First-principles data

At the r²SCAN+rVV10 level, Rb$_{2}$PmSmTe$_{4}$ (rubidium promethium samarium telluride) (space group P2/m, #10) shows an electron effective mass for density of states calculations of 1.2 mₑ, an effective DOS N$_{c}$ (T = 300 K) of 3.4e+19 cm^-3, an energy separation between the two lowest conduction bands of 0.00 eV, a hole effective mass m$_{p}$* of 0.54 mₑ, a hole DOS effective mass of 1.1 mₑ and an effective density of states at the valence band edge at 300 K of 2.7e+19 cm^-3.

At the DFT-r2SCAN level, PrNdNb2O8 (space group I-4) shows an electron effective mass for density of states calculations of 8.2 mₑ, an effective DOS N$_{c}$ (T = 300 K) of 5.9e+20 cm^-3, an energy separation between the two lowest conduction bands of 0.01 eV, a hole effective mass m$_{p}$* of 3.1 mₑ, a hole DOS effective mass of 7.3 mₑ and an effective density of states at the valence band edge at 300 K of 4.9e+20 cm^-3.

At the r²SCAN+U level, NaCrHf$_{2}$F$_{11}$ (sodium chromium hafnium fluoride) (space group P$\bar{1}$, #2) shows an electron effective mass for density of states calculations of 16 mₑ, an effective DOS N$_{c}$ (T = 300 K) of 1.6e+21 cm^-3, a CB1–CB2 separation within the CBM spin channel of 0.70 eV, a ΔE from CBM to opposite-spin CBM of 0.73 eV, a hole effective mass m$_{p}$* of 21 mₑ and a hole DOS effective mass of 14 mₑ.

At the r²SCAN+rVV10 level, C$_{18}$H$_{18}$Cl$_{2}$N$_{2}$O$_{2}$ (space group P$\bar{1}$, #2) shows an electron effective mass for density of states calculations of 4.5 mₑ, an effective DOS N$_{c}$ (T = 300 K) of 2.4e+20 cm^-3, an energy separation between the two lowest conduction bands of 0.10 eV, a hole effective mass m$_{p}$* of 3.2 mₑ, a hole DOS effective mass of 6.3 mₑ and an effective density of states at the valence band edge at 300 K of 3.9e+20 cm^-3.

According to DFT-r2SCAN, As$_{2}$CsO$_{8}$Ta (space group C2/m, #12) has an electron effective mass for density of states calculations of 2.0 mₑ, an effective DOS N$_{c}$ (T = 300 K) of 7.1e+19 cm^-3, an energy separation between the two lowest conduction bands of 0.71 eV, a hole effective mass m$_{p}$* of 6.7 mₑ, a hole DOS effective mass of 9.6 mₑ and an effective density of states at the valence band edge at 300 K of 7.5e+20 cm^-3.

At the r²SCAN+rVV10 level, Sr8As3PBr4 (space group R-3m) shows an electron effective mass for density of states calculations of 1.0 mₑ, an effective DOS N$_{c}$ (T = 300 K) of 2.6e+19 cm^-3, an energy separation between the two lowest conduction bands of 0.00 eV, a hole effective mass m$_{p}$* of 2.8 mₑ, a hole DOS effective mass of 4.2 mₑ and an effective density of states at the valence band edge at 300 K of 2.2e+20 cm^-3.

At the r²SCAN+U level, CaMn$_{2}$O$_{9}$P$_{2}$ (space group Pnma, #62) shows an electron effective mass for density of states calculations of 2.0 mₑ, an effective DOS N$_{c}$ (T = 300 K) of 7.3e+19 cm^-3, a CB1–CB2 separation within the CBM spin channel of 0.00 eV, a ΔE from CBM to opposite-spin CBM of 2.54 eV, a hole effective mass m$_{p}$* of 2.1 mₑ and a hole DOS effective mass of 6.3 mₑ.

At the DFT-r2SCAN level, Ca$_{4}$SnS$_{5}$ (calcium tin sulfide) (space group I4/mmm, #139) shows an electron effective mass for density of states calculations of 0.74 mₑ, an effective DOS N$_{c}$ (T = 300 K) of 1.6e+19 cm^-3, an energy separation between the two lowest conduction bands of 0.89 eV, a hole effective mass m$_{p}$* of 0.12 mₑ, a hole DOS effective mass of 0.58 mₑ and an effective density of states at the valence band edge at 300 K of 1.1e+19 cm^-3.